* InV₂ (I4/mmm, no. 139): DFT-PBEsol ρ(300 K) 16.3 μΩ·cm